Computed values

formula  space group  case  theory  remark  result
3R-copper aluminum oxide  -  native oxygen interstitial (O_i)  r²SCAN with HSE06 band edges  -  luminescence band width at room temperature for capture of a hole by the defect with charge -1 0.39 eV
Mg2Pt3O8  C2/m, monoclinic  platinum on the magnesium site (Pt_Mg)  r²SCAN with HSE06 band edges  -  spectral width of the emission at room temperature (e⁻ capture, initial q = +1) 0.35 eV
AgCd2AlTe4  I-42m, tetragonal  substitutional chromium on the aluminum site (Cr_Al)  r²SCAN+rVV10 with HSE06 band edges  -  luminescence band width at room temperature for capture of a hole by the defect with charge -1 0.22 eV
hexagonal zinc sulfide  -  zinc on the sulfur site (Zn_S)  r²SCAN with HSE06 band edges  -  luminescence band width at room temperature for capture of a hole by the defect with charge +1 0.41 eV
Ca4NiO6  R-3c  Ca on Ni's site  r²SCAN with HSE06 band edges  further charges may be stable  spectral width of the emission at room temperature (e⁻ capture, initial q = -1) 0.48 eV
Mg3ZnO4  Cm  Co on Mg's site, site 2a at 0.25 0 0.92  r²SCAN with HSE06 band edges  -  spectral width of the emission at room temperature (e⁻ capture, initial q = +1) 0.64 eV
aluminum selenide  Cc, monoclinic  substitutional titanium on the aluminum site (Ti_Al), 4a site at (0, 0.07, 0)  r²SCAN with HSE06 band edges  -  spectral width of the emission at room temperature (e⁻ capture, initial q = +1) 0.30 eV
IrSbP  P21/c, monoclinic  substitutional sulfur on the phosphorus site (S_P)  r²SCAN with HSE06 band edges  further charges may be stable  luminescence band width at room temperature for capture of a hole by the defect with charge -1 0.30 eV
W2SeS3  Pm, monoclinic  selenium monovacancy (V_Se)  r²SCAN+rVV10 with HSE06 band edges  -  luminescence band width at room temperature for capture of a hole by the defect with charge -1 0.17 eV
zirconium disulfide  R-3m, rhombohedral  substitutional niobium on the zirconium site (Nb_Zr)  r²SCAN+rVV10 with HSE06 band edges  -  luminescence band width at room temperature for capture of a hole by the defect with charge 0 0.31 eV
SrZr4(AsO4)6  R-3, rhombohedral  substitutional lithium on the strontium site (Li_Sr)  r²SCAN with HSE06 band edges  -  spectral width of the emission at room temperature (e⁻ capture, initial q = 0) 0.83 eV
magnesium orthotellurate  R3, rhombohedral  native oxygen interstitial (O_i)  r²SCAN with HSE06 band edges  -  spectral width of the emission at room temperature (e⁻ capture, initial q = +1) 0.73 eV
CuAu-ordered InGaP2  P-4m2  P on In's site  DFT-HSE06  -  luminescence band width at room temperature for capture of a hole by the defect with charge +1 0.32 eV
wurtzite cadmium selenide  -  native cadmium interstitial (Cd_i)  r²SCAN+rVV10 with HSE06 band edges  further charges may be stable  luminescence band width at room temperature for capture of a hole by the defect with charge +1 0.36 eV
NaNO  P21/c, monoclinic  substitutional carbon on the oxygen site (C_O), 4e Wyckoff site, (x, y, z) = (0.27, 0.55, 0.18)  r²SCAN with HSE06 band edges  -  spectral width of the emission at room temperature (e⁻ capture, initial q = +1) 0.87 eV
bixbyite scandium oxide  -  substitutional hydrogen on the oxygen site (H_O)  r²SCAN with HSE06 band edges  -  luminescence band width at room temperature for capture of a hole by the defect with charge 0 0.56 eV
manganese tetraphosphide  Cc, monoclinic  hydrogen at an interstitial site (H_i)  r²SCAN with HSE06 band edges  -  luminescence band width at room temperature for capture of a hole by the defect with charge 0 0.37 eV
zinc-blende cadmium sulfide  -  substitutional phosphorus on the sulfur site (P_S)  DFT-HSE06  -  spectral width of the emission at room temperature (e⁻ capture, initial q = 0) 0.36 eV
IrP3O9  P-1, triclinic  oxygen monovacancy (V_O), atomic position 2i: 0.33, 0.88, 0.07  r²SCAN with HSE06 band edges  further charges may be stable  luminescence band width at room temperature for capture of a hole by the defect with charge -1 0.81 eV
BaIn2Se4  Fddd, orthorhombic  barium on the indium site (Ba_In), Wyck. 32h, x/a = 0.09, y/b = 0.3, z/c = 0.25  r²SCAN+rVV10 with HSE06 band edges  further charges may be stable  spectral width of the emission at room temperature (e⁻ capture, initial q = 0) 0.39 eV
Li6Ho(BO3)3  P21/c  Si on B's site, site 4e at 0.06 0.62 0.69  r²SCAN with HSE06 band edges  -  luminescence band width at room temperature for capture of a hole by the defect with charge -1 0.89 eV
Sc11Nb3O24  P1, triclinic  substitutional magnesium on the scandium site (Mg_Sc), 1a site at (0.02, 0.8, 0.68)  r²SCAN with HSE06 band edges  further charges may be stable  spectral width of the emission at room temperature (e⁻ capture, initial q = 0) 0.69 eV
magnesium metastannate  R3c, rhombohedral  oxygen monovacancy (V_O)  r²SCAN with HSE06 band edges  further charges may be stable  luminescence band width at room temperature for capture of a hole by the defect with charge +1 0.62 eV
Sc(TeO3)F  Pnna  O on F's site  r²SCAN with HSE06 band edges  further charges may be stable  spectral width of the emission at room temperature (e⁻ capture, initial q = 0) 0.72 eV